Formula, Symmetry, Functional, Result
Sr2WInO6, Fm-3m, PET-OMat-S (machine-learned potential), unit cell volume 563.3 Å³; number of atoms in the cell 40
NiAs-type nickel bismuthide, -, DFT-PBEsol, unit cell volume (Z = 2) 75.59 Å³; volume per atom 18.90 Å³
PbAl2HfO6, P4/mmm, DFT-PBE, unit cell volume 103.9 Å³; number of formula units Z 1; volume per atom 10.39 Å³
CoO (cobalt(II) oxide), R3m, r2SCAN+U, "unit cell volume (hexagonal axes, 24 atoms) 266.2 Å³"
Nb6MoRu, I4/mmm, r2SCAN+rVV10, volume of the unit cell (16 atoms) 271.4 Å³; volume per atom 16.96 Å³
WCuNi2, I-4m2, MACE-MPA-0 (machine-learned potential), cell volume (8 atoms) 97.89 Å³; volume per atom 12.24 Å³
Li2MgTiO4, I-4m2, r2SCAN+rVV10, unit cell volume 140.3 Å³; number of formula units Z 2
NiRu2, P-3m1, DFT-PBEsol, volume of the conventional unit cell 37.67 Å³; number of formula units Z 1
LaHfO2N (lanthanum hafnium oxynitride), Ima2, DFT (r2SCAN), conventional cell volume 278.0 Å³; number of formula units Z 4; volume per atom 13.90 Å³
Ag2ZnSnS4, I-4, DFT-PBEsol, unit cell volume (16 atoms) 356.4 Å³
TiAgCu, I4mm, DFT-PBEsol, unit-cell volume (Z = 2) 88.19 Å³
TlV2Se2F, P4/mmm, DFT (r2SCAN), unit cell volume (Z = 1) 126.5 Å³
ZnTeO4, F-43m, DFT (r2SCAN), unit cell volume (24 atoms) 625.0 Å³
Sr2Li2SiGe, P4mm, WC, cell volume V (6 atoms) 143.8 Å³
Fe2SiO6, P312, r2SCAN+U, volume of the unit cell 82.17 Å³; number of atoms in the cell 9; volume per atom 9.130 Å³
PbHfO3 (lead hafnate), I4/m, DFT-PBE, volume of the unit cell (Z = 8) 704.2 Å³; volume per atom 17.60 Å³
Fr2MnI6, Fm-3m, DFT (r2SCAN), unit cell volume (36 atoms) 1577 Å³; volume per atom 43.80 Å³
K2TaNbS6, Fm-3m, DFT-PBE, volume of the unit cell 922.8 Å³; number of formula units Z 4
GeSSe, P21/c, rev-vdW-DF2, unit-cell volume 310.5 Å³; number of formula units Z 4; volume per atom 25.88 Å³
PtS (platinum(II) sulfide), P42/mmc, PET-OMat-S (machine-learned potential), cell volume V (4 atoms) 76.06 Å³
InB3Sb4, Cm, DFT-PBEsol, cell volume 341.1 Å³; number of formula units Z 2
BaSrZrTiO6, F-43m, DFT-PBE, unit cell volume 553.1 Å³; number of formula units Z 4
AsGaO3, P4mm, HSE06+D3, volume of the conventional unit cell 57.59 Å³; number of atoms in the cell 5
Th2BiPTe2, P-4m2, DFT-PBEsol, cell volume 166.1 Å³; number of formula units Z 1
Sr2Pb3O8, C2/m, DFT (r2SCAN), unit cell volume (26 atoms) 426.7 Å³
Pb2NCl, P-4m2, DFT-PBEsol, volume of the conventional unit cell 102.3 Å³; number of formula units Z 1
Cu2GaBSe4, I-4, PET-OMAD-S (machine-learned potential), volume of the unit cell (Z = 2) 303.0 Å³
WRuO4, Cmmm, PET-OMAD-S (machine-learned potential), cell volume (Z = 2) 129.1 Å³; volume per atom 10.76 Å³
ZrTa2C, Cmmm, DFT (r2SCAN), cell volume V (8 atoms) 130.5 Å³; volume per atom 16.31 Å³
BaSrCa4P2Sb2, I4mm, LAK, volume of the conventional unit cell 752.2 Å³; number of formula units Z 2; volume per atom 37.61 Å³
Ga5AlN6, Cm, PET-MAD-S 1.6 (machine-learned potential), unit cell volume (24 atoms) 269.0 Å³
LiSrBi, Pnma, DFT (r2SCAN), cell volume V 348.5 Å³; number of formula units Z 4